{"compound": "Y₂Ag", "space_group": "Cmcm", "method": "DFT (r2SCAN)", "ε2 at 0.5 eV excluding the intraband (Drude) term": 66, "ε2 at 0.75 eV excluding the intraband (Drude) term": 48, "ε2 at 1 eV excluding the intraband (Drude) term": 30, "ε2 at 1.25 eV excluding the intraband (Drude) term": 22, "ε2 at 1.5 eV excluding the intraband (Drude) term": 15, "ε2 at 2 eV excluding the intraband (Drude) term": 14}
{"compound": "Sr₂IrZn₆", "space_group": "P3̄m1", "method": "DFT (r2SCAN)", "ε2 at 3 eV excluding the intraband (Drude) term": 11, "ε2 at 5 eV excluding the intraband (Drude) term": 3.4}
{"compound": "Mg5Pd6Bi", "space_group": "Cmmm", "method": "DFT (r2SCAN)", "ε2 at 0.5 eV excluding the intraband (Drude) term": 94, "ε2 at 0.75 eV excluding the intraband (Drude) term": 52, "ε2 at 1 eV excluding the intraband (Drude) term": 33, "ε2 at 1.25 eV excluding the intraband (Drude) term": 17, "ε2 at 1.5 eV excluding the intraband (Drude) term": 12, "ε2 at 2 eV excluding the intraband (Drude) term": 10}
{"compound": "NiAuSn", "space_group": "Pnma", "method": "DFT (r2SCAN)", "ε2 at 0.5 eV excluding the intraband (Drude) term": 70, "ε2 at 0.75 eV excluding the intraband (Drude) term": 42, "ε2 at 1 eV excluding the intraband (Drude) term": 33, "ε2 at 1.25 eV excluding the intraband (Drude) term": 23, "ε2 at 1.5 eV excluding the intraband (Drude) term": 22, "ε2 at 2 eV excluding the intraband (Drude) term": 17}
{"compound": "YCuAl", "space_group": "Pnma", "method": "DFT (r2SCAN)", "ε2 at 0.5 eV excluding the intraband (Drude) term": 55, "ε2 at 0.75 eV excluding the intraband (Drude) term": 45, "ε2 at 1 eV excluding the intraband (Drude) term": 40, "ε2 at 1.25 eV excluding the intraband (Drude) term": 26, "ε2 at 1.5 eV excluding the intraband (Drude) term": 25, "ε2 at 2 eV excluding the intraband (Drude) term": 14}
{"compound": "Nb₆NiRh", "space_group": "Pm3̄", "method": "DFT (r2SCAN)", "ε2 at 3 eV excluding the intraband (Drude) term": 18, "ε2 at 5 eV excluding the intraband (Drude) term": 12}
{"compound": "Mg₆PtGa₂", "space_group": "P6̄2m", "method": "DFT (r2SCAN)", "ε2 at 3 eV excluding the intraband (Drude) term": 11, "ε2 at 5 eV excluding the intraband (Drude) term": 2.8}
{"compound": "Au₅Si", "space_group": "P1", "method": "DFT (r2SCAN)", "ε2 at 3 eV excluding the intraband (Drude) term": 11, "ε2 at 5 eV excluding the intraband (Drude) term": 5.6}
{"compound": "Au₂In₂Sn", "space_group": "Cmcm", "method": "DFT (r2SCAN)", "ε2 at 0.5 eV excluding the intraband (Drude) term": 75, "ε2 at 0.75 eV excluding the intraband (Drude) term": 60, "ε2 at 1 eV excluding the intraband (Drude) term": 42, "ε2 at 1.25 eV excluding the intraband (Drude) term": 31, "ε2 at 1.5 eV excluding the intraband (Drude) term": 26, "ε2 at 2 eV excluding the intraband (Drude) term": 27}
{"compound": "ScMg8Pd6", "space_group": "R-3", "method": "DFT (r2SCAN)", "ε2 at 0.5 eV excluding the intraband (Drude) term": 101, "ε2 at 0.75 eV excluding the intraband (Drude) term": 52, "ε2 at 1 eV excluding the intraband (Drude) term": 33, "ε2 at 1.25 eV excluding the intraband (Drude) term": 23, "ε2 at 1.5 eV excluding the intraband (Drude) term": 15, "ε2 at 2 eV excluding the intraband (Drude) term": 10}
{"compound": "Mg2Rh", "space_group": "Cmcm", "method": "DFT (r2SCAN)", "ε2 at 3 eV excluding the intraband (Drude) term": 10, "ε2 at 5 eV excluding the intraband (Drude) term": 4.3}
{"compound": "type-II clathrate Na₃Si₁₇", "method": "DFT (r2SCAN)", "ε2 at 3 eV excluding the intraband (Drude) term": 10, "ε2 at 5 eV excluding the intraband (Drude) term": 15}
{"compound": "SrMg10Zn2", "space_group": "Fmmm", "method": "DFT (r2SCAN)", "ε2 at 3 eV excluding the intraband (Drude) term": 5.1, "ε2 at 5 eV excluding the intraband (Drude) term": 1.2}
{"compound": "Y₅CS₅", "space_group": "C2/m", "method": "DFT (r2SCAN)", "ε2 at 3 eV excluding the intraband (Drude) term": 2.2, "ε2 at 5 eV excluding the intraband (Drude) term": 6.1}
{"compound": "Mg₆Pt₅Zn", "space_group": "P2/m", "method": "DFT (r2SCAN)", "ε2 at 0.5 eV excluding the intraband (Drude) term": 93, "ε2 at 0.75 eV excluding the intraband (Drude) term": 69, "ε2 at 1 eV excluding the intraband (Drude) term": 38, "ε2 at 1.25 eV excluding the intraband (Drude) term": 24, "ε2 at 1.5 eV excluding the intraband (Drude) term": 19, "ε2 at 2 eV excluding the intraband (Drude) term": 17}
{"compound": "Sc₄Rh₃Pt", "space_group": "R3̄m", "method": "DFT (r2SCAN)", "ε2 at 3 eV excluding the intraband (Drude) term": 6.0, "ε2 at 5 eV excluding the intraband (Drude) term": 13}